DFT results

Cu₄Ni₃Co [P-4m2] was studied in PBEsol, where its unit-cell edge length a equals 3.530 angstrom, its lattice parameter c equals 6.954 angstrom, its density equals 9.373 g/cm3 and its mean nearest-neighbor separation equals 2.466 angstrom.

RuCuAl [Imma] was studied in PBEsol, where its unit-cell edge length a equals 4.620 angstrom, its lattice parameter b equals 4.983 angstrom, its lattice parameter c equals 6.616 angstrom, its density equals 8.355 g/cm3 and its mean nearest-neighbor separation equals 2.459 angstrom.